First-principles data

NbSe2S (No. 11) was studied in r2SCAN+rVV10, where its bulk resistivity times mean free path along the axis where the product is largest equals 93.9 ×10⁻¹⁶ Ω m². Within DFT-r2SCAN, CoScGe (No. 189) is found to have a bulk resistivity times mean free path along the axis where the product is largest of 110 ×10⁻¹⁶ Ω m² and a spin polarisation of the current of 7 %. Within DFT-r2SCAN, Zn3Cu2Ti (No. 194) is found to have a bulk resistivity times mean free path along the axis where the product is largest of 15.9 ×10⁻¹⁶ Ω m². Cu4Au5Zn (P4/mmm) was studied in DFT-r2SCAN, where its bulk resistivity times mean free path along the axis where the product is largest equals 10.2 ×10⁻¹⁶ Ω m². Y6CuSe3S2 (C2/m) was studied in DFT-r2SCAN, where its bulk resistivity times mean free path along the axis where the product is largest equals 36.8 ×10⁻¹⁶ Ω m². Within DFT-r2SCAN, Pd3NbHf4 (No. 123) is found to have a bulk resistivity times mean free path along the axis where the product is largest of 20.0 ×10⁻¹⁶ Ω m². Ru6ZrSc5 (No. 71) was studied in DFT-r2SCAN, where its bulk resistivity times mean free path along the axis where the product is largest equals 10.2 ×10⁻¹⁶ Ω m². La2Cu3In5 (Ibam) was studied in DFT-r2SCAN, where its bulk resistivity times mean free path along the axis where the product is largest equals 19.4 ×10⁻¹⁶ Ω m². Within DFT-r2SCAN, CuZrMg (No. 107) is found to have a bulk resistivity times mean free path along the axis where the product is largest of 12.8 ×10⁻¹⁶ Ω m² and a spin polarisation of the current of -5 %. Within DFT-r2SCAN, ZnPdSr (No. 62) is found to have a bulk resistivity times mean free path along the axis where the product is largest of 21.5 ×10⁻¹⁶ Ω m². Within DFT-r2SCAN, CaTi2Pt2 (I4/mmm) is found to have a bulk resistivity times mean free path along the axis where the product is largest of 26.0 ×10⁻¹⁶ Ω m². Within DFT-r2SCAN, Ga3Sc5Y (No. 193) is found to have a bulk resistivity times mean free path along the axis where the product is largest of 27.0 ×10⁻¹⁶ Ω m² and a spin polarisation of the current of 38 %. Au11PtBa (No. 12) was studied in DFT-r2SCAN, where its bulk resistivity times mean free path along the axis where the product is largest equals 28.2 ×10⁻¹⁶ Ω m². Within DFT-r2SCAN, Zr4Ir12B15 (P-1) is found to have a bulk resistivity times mean free path along the axis where the product is largest of 115 ×10⁻¹⁶ Ω m². ScIr2Sn2 (Pmmn) was studied in DFT-r2SCAN, where its bulk resistivity times mean free path along the axis where the product is largest equals 47.4 ×10⁻¹⁶ Ω m². Within DFT-r2SCAN, Rh5FeSc4 (No. 123) is found to have a bulk resistivity times mean free path along the axis where the product is largest of 53.5 ×10⁻¹⁶ Ω m². TiPd5Ag2 (I4/mmm) was studied in DFT-r2SCAN, where its bulk resistivity times mean free path along the axis where the product is largest equals 27.5 ×10⁻¹⁶ Ω m². Au5PtPd4 (No. 2) was studied in DFT-r2SCAN, where its bulk resistivity times mean free path along the axis where the product is largest equals 15.2 ×10⁻¹⁶ Ω m². RuMnY2Si2 (No. 115) was studied in DFT-r2SCAN, where its bulk resistivity times mean free path along the axis where the product is largest equals 34.6 ×10⁻¹⁶ Ω m² and its spin polarisation of the current equals 15 %. Within DFT-r2SCAN, Y6GeSi2Se3 (No. 12) is found to have a bulk resistivity times mean free path along the axis where the product is largest of 81.9 ×10⁻¹⁶ Ω m². Within DFT-r2SCAN, IrTcCeSi2 (No. 119) is found to have a bulk resistivity times mean free path along the axis where the product is largest of 25.4 ×10⁻¹⁶ Ω m² and a spin polarisation of the current of -43 %. Within DFT-r2SCAN, Au3Sr2Ge5 (No. 72) is found to have a bulk resistivity times mean free path along the axis where the product is largest of 42.9 ×10⁻¹⁶ Ω m². Within DFT-r2SCAN, AuCu4Sc5 (No. 123) is found to have a bulk resistivity times mean free path along the axis where the product is largest of 16.4 ×10⁻¹⁶ Ω m². HfRhSi (Pnma) was studied in DFT-r2SCAN, where its bulk resistivity times mean free path along the axis where the product is largest equals 21.7 ×10⁻¹⁶ Ω m². TiZr4Sc (No. 15) was studied in DFT-r2SCAN, where its bulk resistivity times mean free path along the axis where the product is largest equals 40.1 ×10⁻¹⁶ Ω m². Within DFT-r2SCAN, Ga4Cu3RuLa2 (No. 115) is found to have a bulk resistivity times mean free path along the axis where the product is largest of 35.8 ×10⁻¹⁶ Ω m². W2RuB2 (Pnnm) was studied in DFT-r2SCAN, where its bulk resistivity times mean free path along the axis where the product is largest equals 20.9 ×10⁻¹⁶ Ω m². OsThSi3 (No. 107) was studied in DFT-r2SCAN, where its bulk resistivity times mean free path along the axis where the product is largest equals 26.1 ×10⁻¹⁶ Ω m². Within DFT-r2SCAN, GaZn3Y (No. 107) is found to have a bulk resistivity times mean free path along the axis where the product is largest of 13.5 ×10⁻¹⁶ Ω m². Zn5Ca2Ge (No. 63) was studied in DFT-r2SCAN, where its bulk resistivity times mean free path along the axis where the product is largest equals 23.0 ×10⁻¹⁶ Ω m². Pt9Mn2Ta (No. 123) was studied in DFT-r2SCAN, where its bulk resistivity times mean free path along the axis where the product is largest equals 16.7 ×10⁻¹⁶ Ω m² and its spin polarisation of the current equals 6 %. Within DFT-r2SCAN, Al4CuRhSc2 (No. 38) is found to have a bulk resistivity times mean free path along the axis where the product is largest of 31.7 ×10⁻¹⁶ Ω m².